According to r2SCAN+rVV10 with HSE06 band edges, a hexagonal perovskite Ba₅Nb₄O₁₅ (0001)/rhombohedral MoS₂ (0001) junction has a valence band discontinuity ΔE_v (positive if higher in Ba₅Nb₄O₁₅) of 0.110 eV and a conduction band discontinuity ΔE_c (positive if higher in Ba₅Nb₄O₁₅) of 2.80 eV.
At the r2SCAN+U level, Cr2F5 in C2/c shows a valence-band separation E_v1 − E_v2 within the VBM spin channel of 0.06 eV.
At the DFT (r2SCAN) level, orthorhombic Ag₆GaIn₅ in Immm shows a hyperbolic window width of 0.00 eV and an interband ε_2 averaged over 800–2500 nm of 20.
At the DFT (r2SCAN) level, monoclinic IrLa₂Si₂ in C2/m shows an elastic tensor component C44 of 38.8 GPa, an elastic tensor component C55 of 42.4 GPa, an elastic tensor component C66 of 32.6 GPa, an elastic tensor component C15 of -9.0 GPa, an elastic tensor component C25 of -2.7 GPa and an elastic tensor component C35 of -30.8 GPa.
According to DFT (r2SCAN), cubic ordered Ta₀.₂₅Nb₀.₇₅B in Pm3̄m (+0.8% uniaxial deformation along [110]) has an average volume per atom of 12.2 Å3/atom.
At the BLYP level, orthorhombic B₆Mn₂Sc in Immm shows a DOS near E_F (about ±0.2 eV) of 0.444 states/eV per atom, a spin polarisation of the electronic states near the Fermi level of 9.52 % and a largest single-site spin moment (m_max) of 0.600 μ_B.
At the DFT (r2SCAN) level, Sc2Ni2Zn in P4/mbm shows a maximum ρλ over the transport axes of 12.0 ×10⁻¹⁶ Ω m².
At the r2SCAN+rVV10 level, monoclinic GdCl₃·6H₂O in P2/c shows a μ_0M of 0.34 T.
At the hybrid DFT (HSE06) level, a neutral N interstitial in NbRhCo4 in F-43m (24-atom cell) shows a DOS near E_F (about ±0.4 eV) of 0.313 states/eV per atom, a spin polarisation of the electronic states near the Fermi level of -20.77 %, a total magnetic moment per cell of 30.55 μ_B and a largest single-site spin moment (m_max) of 2.167 μ_B.
According to DFT (r2SCAN), a random substitutional alloy of V₂.₂₅Mo₀.₇₅Ge in Pm3̄n has a heat of formation of -0.37 eV/atom.
At the r2SCAN+U level, monoclinic sodium cobalt phosphate in P2₁/c shows a valence-band separation E_v1 − E_v2 within the VBM spin channel of 0.00 eV.
At the DFT (PBEsol) level, tetragonal ordered Mg₀.₅Hg₀.₅Te in I4̄2d (temperature: 300) shows a largest principal value of the PBEsol BTE lattice thermal conductivity tensor at 300 K of 0.92 W/m-K, an average lattice thermal conductivity of the isotopically pure crystal at 300 K (BTE, PBEsol) of 0.90 W/m-K, a τ_4ph⁻¹/τ_tot⁻¹ of heat-carrying modes (300 K, BTE, PBEsol) of 31.5 %, a thermal-conductivity-weighted median phonon mean free path Λ_50 at 300 K (Boltzmann transport, PBEsol) of 58.7 nm, a PBEsol lattice thermal conductivity κ_a at T = 300 K from the Peierls–Boltzmann equation of 0.88 W/m-K and a BTE-calculated LTC parallel to the b axis at 300 K using the PBEsol functional of 0.88 W/m-K.